Within r2SCAN meta-GGA, the (1̄11) CrTi₇(CO₃)₁₆ surface (P1̄, #2) is found to have a surface energy γ of 0.49 J/m².
Within r2SCAN meta-GGA, the (0001) La₂Pt₃Si surface (R3̄m, #166) is found to have a surface energy γ of 1.05 J/m².